Computed values

Compound & Symmetry & Case & Functional & Remark & Result \\
\hline
CdZn3Se4 & Amm2 & Se on Zn's site, site 4e at 0.5 0.25 0.25 & r2SCAN+rVV10 with HSE06 band edges & further charges may be stable & ZPL for capture of a valence-band hole (initial charge state -2) 1.52 eV; reorganization energy for hole capture by the q = -2 defect 0.39 eV; average phonon energy ⟨ħω⟩ for hole trapping at a defect of charge -2 17 meV; lower bound to the Huang-Rhys S factor for hole capture at a centre in charge state -2 23.4; classical activation barrier to radiationless hole capture at a centre of charge -2 0.82 eV; emission maximum assuming radiative hole capture by a center of charge -2 1.13 eV \\
monoclinic lithium titanium fluoride (LiTiF$_{5}$) & #15 & Ta$_{\mathrm{Ti}}$ center & r2SCAN with HSE06 band edges & further charges may be stable & ZPL for capture of a valence-band hole (initial charge state 0) 4.59 eV; reorganization energy for hole capture by the q = 0 defect 1.49 eV; average phonon energy ⟨ħω⟩ for hole trapping at a defect of charge 0 72 meV; lower bound to the Huang-Rhys S factor for hole capture at a centre in charge state 0 20.6; classical activation barrier to radiationless hole capture at a centre of charge 0 1.62 eV; emission maximum assuming radiative hole capture by a center of charge 0 3.10 eV \\
cubic ordered Cd$_{0.75}$Zn$_{0.25}$Te & #215 & Te$_{\mathrm{Zn}}$ center & DD-RSH-CAM & - & ZPL (e⁻ capture at q = +1) 1.53 eV; Franck-Condon shift d$_{FC}$ for capture of an electron by a center of charge +1 0.49 eV; ⟨ħω⟩ (e⁻ capture, initial q = +1) 15 meV; configuration-coordinate crossing-point barrier for electron capture by the +1 charge state 0.56 eV; luminescence peak if a centre of charge +1 captures an electron radiatively 1.05 eV; emission FWHM at room temperature for electron capture in charge state +1 0.38 eV \\
rutile SnO$_{2}$ & - & Ga$_{\mathrm{Sn}}$ center & r2SCAN with HSE06 band edges & further charges may be stable & ZPL (e⁻ capture at q = 0) 1.91 eV; Franck-Condon shift d$_{FC}$ for capture of an electron by a center of charge 0 0.97 eV; ⟨ħω⟩ (e⁻ capture, initial q = 0) 54 meV; lower bound on the HR factor for electron capture at charge 0 17.9; configuration-coordinate crossing-point barrier for electron capture by the 0 charge state 0.23 eV; luminescence peak if a centre of charge 0 captures an electron radiatively 0.94 eV \\
BaDy2PdO5 & P4/mbm & K on Ba's site & r2SCAN with HSE06 band edges & further charges may be stable & ZPL (e⁻ capture at q = 0) 3.26 eV; Franck-Condon shift d$_{FC}$ for capture of an electron by a center of charge 0 0.67 eV; ⟨ħω⟩ (e⁻ capture, initial q = 0) 65 meV; lower bound on the HR factor for electron capture at charge 0 10.4; configuration-coordinate crossing-point barrier for electron capture by the 0 charge state 2.48 eV; luminescence peak if a centre of charge 0 captures an electron radiatively 2.59 eV \\
AgCuAl2Se4 & I-42m & interstitial Se & r2SCAN with HSE06 band edges & - & ZPL (e⁻ capture at q = +1) 1.26 eV; Franck-Condon shift d$_{FC}$ for capture of an electron by a center of charge +1 0.15 eV; ⟨ħω⟩ (e⁻ capture, initial q = +1) 36 meV; configuration-coordinate crossing-point barrier for electron capture by the +1 charge state 1.98 eV; luminescence peak if a centre of charge +1 captures an electron radiatively 1.10 eV; emission FWHM at room temperature for electron capture in charge state +1 0.23 eV \\
monoclinic Sr$_{3}$B$_{6}$O$_{11}$F$_{2}$ & #4 & Cl$_{\mathrm{O}}$ center, on the 2a site, fractional coordinates 0.05, 0.48, 0.45 & r2SCAN with HSE06 band edges & - & ZPL for capture of a valence-band hole (initial charge state -1) 4.30 eV; reorganization energy for hole capture by the q = -1 defect 2.23 eV; average phonon energy ⟨ħω⟩ for hole trapping at a defect of charge -1 94 meV; lower bound to the Huang-Rhys S factor for hole capture at a centre in charge state -1 23.9; classical activation barrier to radiationless hole capture at a centre of charge -1 0.48 eV; emission maximum assuming radiative hole capture by a center of charge -1 2.06 eV \\
HP2-SiS2 & P21/c & Cl on S's site, site 4e at 0.41 0.14 0.58 & r2SCAN with HSE06 band edges & - & ZPL for capture of a valence-band hole (initial charge state 0) 2.51 eV; reorganization energy for hole capture by the q = 0 defect 1.06 eV; average phonon energy ⟨ħω⟩ for hole trapping at a defect of charge 0 32 meV; lower bound to the Huang-Rhys S factor for hole capture at a centre in charge state 0 33.7; classical activation barrier to radiationless hole capture at a centre of charge 0 0.49 eV; emission maximum assuming radiative hole capture by a center of charge 0 1.44 eV \\